Computed values

DFT (r2SCAN) run on Y2Au2Ga3 (space group C2/m) finished: reflectance (450 nm) = 52 %, reflectance (550 nm) = 56 %, reflectance (633 nm) = 56 %, reflectance (650 nm) = 56 %
DFT (r2SCAN) run on YTiFe4 (space group F-43m) finished: reflectance (450 nm) = 56 %, reflectance (550 nm) = 57 %, reflectance (633 nm) = 66 %, reflectance (650 nm) = 66 %
DFT (r2SCAN) run on trigonal Pd3Cu2Zn intermetallic (space group P-3m1, #164) finished: reflectance (450 nm) = 55 %, reflectance (550 nm) = 62 %, reflectance (633 nm) = 65 %, reflectance (650 nm) = 65 %
r²SCAN+rVV10 run on monoclinic lanthanum platinum selenide (La6PtSe5) (space group C2/m, #12) finished: reflectance (450 nm) = 21 %, reflectance (550 nm) = 14 %, reflectance (633 nm) = 34 %, reflectance (650 nm) = 39 %
DFT (r2SCAN) run on monoclinic yttrium palladium germanide (Y2Pd3Ge2) (space group C2/m, #12) finished: reflectance (450 nm) = 47 %, reflectance (550 nm) = 46 %, reflectance (633 nm) = 51 %, reflectance (650 nm) = 52 %
DFT (r2SCAN) run on monoclinic Y2RuZn2 intermetallic (space group C2/m, #12) finished: reflectance (450 nm) = 54 %, reflectance (550 nm) = 55 %, reflectance (633 nm) = 58 %, reflectance (650 nm) = 59 %
DFT (r2SCAN) run on hexagonal Ta4InC2S (space group P-6m2, #187) finished: reflectance (450 nm) = 45 %, reflectance (550 nm) = 48 %, reflectance (633 nm) = 57 %, reflectance (650 nm) = 59 %
DFT (r2SCAN) run on Sr2Zn4Ga3Ge (space group P-4m2) finished: reflectance (450 nm) = 52 %, reflectance (550 nm) = 54 %, reflectance (633 nm) = 49 %, reflectance (650 nm) = 50 %
DFT (r2SCAN) run on tetragonal Fe2RhAu intermetallic (space group I4/mmm, #139) finished: reflectance (450 nm) = 55 %, reflectance (550 nm) = 61 %, reflectance (633 nm) = 64 %, reflectance (650 nm) = 64 %
DFT (r2SCAN) run on monoclinic yttrium scandium zirconium nitride (Y2ScZr3N6) (space group C2/m, #12) finished: reflectance (450 nm) = 9 %, reflectance (550 nm) = 55 %, reflectance (633 nm) = 83 %, reflectance (650 nm) = 84 %
r²SCAN+rVV10 run on NiTeSe (space group P3m1) finished: reflectance (450 nm) = 59 %, reflectance (550 nm) = 69 %, reflectance (633 nm) = 67 %, reflectance (650 nm) = 67 %
DFT (r2SCAN) run on monoclinic TiPt2Zn3 intermetallic (space group C2/m, #12) finished: reflectance (450 nm) = 53 %, reflectance (550 nm) = 56 %, reflectance (633 nm) = 54 %, reflectance (650 nm) = 54 %
DFT (r2SCAN) run on tetragonal CaAg3Au intermetallic (space group I4mm, #107) finished: reflectance (450 nm) = 61 %, reflectance (550 nm) = 72 %, reflectance (633 nm) = 71 %, reflectance (650 nm) = 69 %
DFT (r2SCAN) run on Ni6CuAl5 (space group Immm) finished: reflectance (450 nm) = 36 %, reflectance (550 nm) = 43 %, reflectance (633 nm) = 48 %, reflectance (650 nm) = 50 %
DFT (r2SCAN) run on tetragonal Pd2Ag3 intermetallic (space group P4/mmm, #123) finished: reflectance (450 nm) = 54 %, reflectance (550 nm) = 60 %, reflectance (633 nm) = 63 %, reflectance (650 nm) = 63 %
DFT (r2SCAN) run on tetragonal LaPtCuSn2 intermetallic (space group I-4m2, #119) finished: reflectance (450 nm) = 42 %, reflectance (550 nm) = 46 %, reflectance (633 nm) = 48 %, reflectance (650 nm) = 48 %
DFT (r2SCAN) run on orthorhombic Sc5HfAl6 intermetallic (space group Immm, #71) finished: reflectance (450 nm) = 57 %, reflectance (550 nm) = 61 %, reflectance (633 nm) = 60 %, reflectance (650 nm) = 60 %
DFT (r2SCAN) run on orthorhombic YAg3 intermetallic (space group Pmmn, #59) finished: reflectance (450 nm) = 48 %, reflectance (550 nm) = 60 %, reflectance (633 nm) = 61 %, reflectance (650 nm) = 61 %
DFT (r2SCAN) run on orthorhombic La2Pt8Sn intermetallic (space group Amm2, #38) finished: reflectance (450 nm) = 51 %, reflectance (550 nm) = 56 %, reflectance (633 nm) = 60 %, reflectance (650 nm) = 60 %
DFT (r2SCAN) run on trigonal Sc2AgGa3 intermetallic (space group P3m1, #156) finished: reflectance (450 nm) = 51 %, reflectance (550 nm) = 56 %, reflectance (633 nm) = 55 %, reflectance (650 nm) = 54 %
DFT (r2SCAN) run on hexagonal ScPdIn intermetallic (space group P-62m, #189) finished: reflectance (450 nm) = 46 %, reflectance (550 nm) = 54 %, reflectance (633 nm) = 62 %, reflectance (650 nm) = 62 %
DFT (r2SCAN) run on Ti2Pd2Au2InAl (space group P-4m2) finished: reflectance (450 nm) = 47 %, reflectance (550 nm) = 43 %, reflectance (633 nm) = 42 %, reflectance (650 nm) = 43 %
DFT (r2SCAN) run on orthorhombic Ba3Ag3In intermetallic (space group Cmcm, #63) finished: reflectance (450 nm) = 52 %, reflectance (550 nm) = 64 %, reflectance (633 nm) = 65 %, reflectance (650 nm) = 65 %
DFT (r2SCAN) run on tetragonal ZrAu intermetallic (space group P4/nmm, #129) finished: reflectance (450 nm) = 57 %, reflectance (550 nm) = 55 %, reflectance (633 nm) = 50 %, reflectance (650 nm) = 49 %
DFT (r2SCAN) run on Zn4Ga4Al (space group I4/mmm) finished: reflectance (450 nm) = 90 %, reflectance (550 nm) = 88 %, reflectance (633 nm) = 86 %, reflectance (650 nm) = 85 %
DFT (r2SCAN) run on Y3Au2Al3 (space group P-62m) finished: reflectance (450 nm) = 49 %, reflectance (550 nm) = 58 %, reflectance (633 nm) = 66 %, reflectance (650 nm) = 68 %
DFT (r2SCAN) run on monoclinic Mg2Pd2Ga intermetallic (space group C2/c, #15) finished: reflectance (450 nm) = 58 %, reflectance (550 nm) = 66 %, reflectance (633 nm) = 68 %, reflectance (650 nm) = 67 %
DFT (r2SCAN) run on tetragonal SrLa2MgCo intermetallic (space group P4/mmm, #123) finished: reflectance (450 nm) = 53 %, reflectance (550 nm) = 53 %, reflectance (633 nm) = 56 %, reflectance (650 nm) = 57 %
DFT (r2SCAN) run on tetragonal Sr2CuAu4Ga3 intermetallic (space group P-4m2, #115) finished: reflectance (450 nm) = 63 %, reflectance (550 nm) = 68 %, reflectance (633 nm) = 69 %, reflectance (650 nm) = 69 %
DFT (r2SCAN) run on Sr2CaSi2 (space group Immm) finished: reflectance (450 nm) = 45 %, reflectance (550 nm) = 50 %, reflectance (633 nm) = 48 %, reflectance (650 nm) = 47 %
DFT (r2SCAN) run on Ru6ZnP4 (space group P-6m2) finished: reflectance (450 nm) = 47 %, reflectance (550 nm) = 53 %, reflectance (633 nm) = 55 %, reflectance (650 nm) = 54 %
DFT (r2SCAN) run on tetragonal yttrium cobalt rhodium carbide (YCoRh2C) (space group P4/mmm, #123) finished: reflectance (450 nm) = 49 %, reflectance (550 nm) = 50 %, reflectance (633 nm) = 51 %, reflectance (650 nm) = 52 %